Simulation summary

[RPBE] MnNi3Sn2(11-20) slab in No. 164: E_ads(O) from RPBE = 0.39 eV, RPBE Ead(CO) = -0.92 eV, RPBE adsorption energy of O relative to that of CO = 1.31 eV
[RPBE] NdNiO3(121) slab in No. 62: E_ads(O) from RPBE = 2.318 eV, RPBE Ead(OOH) = 3.56 eV, RPBE adsorption energy of O relative to that of OOH = -1.24 eV